With r2SCAN+rVV10, we obtain for F-43m ZnSe(110) on Fm-3m CeO2(110) an interface separation energy of 1.11 J/m², a closest atomic contact across the interface of 1.96 Å and an interface dipole Δ of 2.37 eV.

Calculations on orthorhombic InS (010) on a cubic CdTe (110) substrate with r2SCAN+rVV10 yield an interface separation energy of 0.502 J/m², a closest atomic contact across the interface of 2.54 Å and an interface dipole Δ of 1.10 eV.

Calculations on SeS (P212121) with r2SCAN+rVV10 yield a valence-band separation Ev1 − Ev2 of 0.00 eV.

Calculations on BaLaAlSiO6 (F-43m) with r²SCAN yield a formation energy of -3.23 eV/atom.

Calculations on In2TiTa2S6 (C2/m) with r²SCAN yield a bare Drude plasma energy of 2.38 eV, a lowest bare plasma energy over all polarisations of 1.62 eV, a lowest plasmon frequency of 19.27 eV, a solar absorptance at zero transmittance of 61 %, a visible transmittance T_vis at a film thickness of 10 nm of 46 % and a hyperbolic spectral bandwidth Δ(ħω) of 0.15 eV.

Calculations on Ag2SnSeTe2 (Cmc21) with PET-OMat-S (machine-learned potential) yield a G_Hill of 11.34 GPa, a Hill Young's modulus EH of 30.96 GPa, a νH of 0.365, a longitudinal wave speed cL in a polycrystal of 3.057 km/s, a transverse elastic wave velocity in the polycrystal of 1.410 km/s and a Debye temperature (elastic) of 148.3 K.

Calculations on In2Sn2Bi (I4/mmm) with r2SCAN+rVV10 yield a volume-specific absorption cross-section σ_abs/V of a small sphere in H₂O (400–700 nm) of 4.9 μm²/μm³ and a volume-specific absorption cross-section σ_abs/V of a small sphere in H₂O (700–1350 nm) of 1.7 μm²/μm³.

With r²SCAN, we obtain for YAgAl (P-62m) an electronic DOS in a window of about ±0.2 eV centered on the Fermi energy of 0.553 states/eV per atom.

Calculations on holes in CsMo3Se3 (P63/m) with r2SCAN with spin–orbit coupling (remark: The undoped crystal's own electrons and holes change the coefficient by 10 μV/K or more up to 10²⁰ per cm³ at 300 K, up to 10²⁰ at 600 K and up to 10²⁰ at 900 K, and the second set's often at heavier doping and lower temperature too. Those values, of which some even have their sign reversed, hang on the gap, and on giving electrons and holes the same relaxation time. r2SCAN usually makes a gap too narrow. HSE06 gives these bands a gap of 0.02 eV) yield a S (600 K, doping 1e+18 cm⁻³) of -2 uV/K, a S (600 K, doping 1e+19 cm⁻³) of -2 uV/K and a S (600 K, doping 1e+20 cm⁻³) of -2 uV/K.

With r²SCAN, we obtain for the (104) facet of BeZnGa4SnGeP8 (P-421m) a surface formation energy of 0.98 J/m².

Calculations on ScMg3Ag4 (P4/mmm) with r²SCAN yield a reflection dip wavelength λ_dip of 560 nm and a reflectivity at the dip wavelength of 63 %.

Calculations on a Fe (110) coating on Ta3N5 (110) (pseudobrookite structure) with r2SCAN+rVV10 with HSE06 band edges yield an n-SBH of 0.41 eV.

With r2SCAN+rVV10 shifted to the HSE06 gap, we obtain for Na3LaY2Se6 (C2/m) a n(589 nm, E ⊥ ab) of 2.39, a b-axis refractive index at 589 nm of 2.55 and a na(589 nm) of 2.55.

With r²SCAN, we obtain for ScTi4Zn5 (P4/mmm) a Sc 3d partial density of states at the Fermi level per eV per Sc atom of 0.51, a Ti 3d partial density of states at the Fermi level per eV per Ti atom of 0.64 and a Zn 3d partial density of states at the Fermi level per eV per Zn atom of 0.008.

With r2SCAN with HSE06 band edges, we obtain for substitutional iron on the arsenic site (Fe_As) in Cu6As4S9 (P1) (1a (0.87, 0.29, 0.37)) (remark: further charges may be stable) an E(2-/-) - E_VBM of 0.82 eV and an E_CBM - E(2-/-) of 0.29 eV.

With r2SCAN with HSE06 band edges, we obtain for antisite arsenic on the fluorine sublattice (As_F) in BaMgAsF (P4/nmm) (growth conditions most conducive to defect formation) (remark: further charges may be stable) a formation energy in the +1 charge state with the Fermi level at the valence band maximum of 2.13 eV, a formation energy in the 0 charge state with the Fermi level at the valence band maximum of 2.95 eV, a formation energy in the -1 charge state with the Fermi level at the valence band maximum of 5.05 eV and a formation energy in the -2 charge state with the Fermi level at the valence band maximum of 6.98 eV.